Calculated properties

ScCu2InO4 (space group C2/m); MACE-MPA-0+D3(BJ) (machine-learned potential); volume of the unit cell: 214.6 Å³; number of atoms in the cell: 16; volume per atom: 13.41 Å³
cubic rubidium hexaiodopalladate (space group Fm-3m, No. 225); DFT (PBE); unit cell volume (36 atoms): 1512 Å³
tetragonal plutonium tetrafluoride (space group P-42<sub>1</sub>c, No. 114); hybrid DFT (HSE06); cell volume (10 atoms): 134.4 Å³; volume per atom: 13.44 Å³
RbCuZrSe3 (space group Cmcm); r2SCANh; unit cell volume: 612.2 Å³; number of formula units Z: 4
monoclinic GaInB<sub>3</sub>Sb<sub>5</sub> (space group Cm, No. 8); DFT (PBEsol); cell volume V: 447.3 Å³; number of formula units Z: 2
cubic silver (space group Fm-3m, No. 225); DFT (r2SCAN); cell volume V: 69.10 Å³; number of atoms in the cell: 4
rhombohedral Al<sub>7</sub>NAs<sub>6</sub> (space group R3m, No. 160); PET-OMat-S (machine-learned potential); volume of the conventional unit cell (hexagonal axes): 906.5 Å³; number of atoms in the cell: 42
hexagonal Nb<sub>2</sub>AgB<sub>6</sub> (space group P6/mmm, No. 191); DFT (PBEsol); unit cell volume: 84.63 Å³; number of atoms in the cell: 9
monoclinic Ga<sub>4</sub>InAs<sub>5</sub> (space group Cm, No. 8); DFT (PBEsol); volume of the conventional unit cell: 473.5 Å³; number of formula units Z: 2
monoclinic Bi<sub>2</sub>AsS<sub>2</sub> (space group C2/m, No. 12); PET-OMat-S (machine-learned potential); unit-cell volume (Z = 4): 537.3 Å³
orthorhombic RuAl<sub>2</sub> (space group Pmmm, No. 47); BEEF-vdW; unit cell volume (Z = 2): 85.13 Å³; volume per atom: 14.19 Å³
Li4CaAs2 (space group P63/mmc); DFT (r2SCAN); cell volume (Z = 4): 504.3 Å³
tetragonal AlInMn (space group P4<sub>2</sub>/mmc, No. 131); DFT (r2SCAN) (remark: not the ground state; doubtful); cell volume (6 atoms): 118.0 Å³; volume per atom: 19.66 Å³
monoclinic NiPdCo<sub>2</sub>Ge<sub>8</sub> (space group C2, No. 5); DFT (PBEsol); cell volume (Z = 2): 356.8 Å³
tetragonal Mn<sub>3</sub>Al<sub>2</sub>Hf (space group P4/mmm, No. 123); hybrid DFT (HSE06); unit cell volume: 100.7 Å³; number of atoms in the cell: 6
tetragonal AlIr<sub>3</sub>Zr<sub>4</sub>Sc<sub>2</sub> (space group P4/mbm, No. 127); DFT (r2SCAN); unit-cell volume: 399.8 Å³; number of formula units Z: 2
BeTe (space group F-43m); hybrid DFT (HSE06); unit-cell volume: 178.9 Å³; number of atoms in the cell: 8
trigonal MgGeO<sub>2</sub> (space group P3m1, No. 156); DFT-LDA; volume of the unit cell: 108.9 Å³; number of atoms in the cell: 8; volume per atom: 13.62 Å³
rock salt titanium carbide (space group Fm-3m, No. 225); DFT (PBE); conventional cell volume: 81.47 Å³; number of formula units Z: 4
rhombohedral Hf<sub>5</sub>C<sub>4</sub>O (space group R-3m, No. 166); DFT (r2SCAN); unit-cell volume (hexagonal axes): 372.4 Å³; number of atoms in the cell: 30
Ge3Sn3N8 (space group Pm); MACE-MPA-0 (machine-learned potential); unit cell volume (14 atoms): 207.5 Å³; volume per atom: 14.82 Å³
cubic PdMg<sub>2</sub>P (space group Fm-3m, No. 225); DFT (r2SCAN); cell volume V (16 atoms): 261.8 Å³; volume per atom: 16.36 Å³
GaAlIn3SbAs4 (space group Cm, no. 8); DFT (PBEsol); unit cell volume (20 atoms): 540.5 Å³; volume per atom: 27.03 Å³
LiBC (space group I4/mcm); hybrid DFT (HSE06); volume of the conventional unit cell: 211.4 Å³; number of formula units Z: 8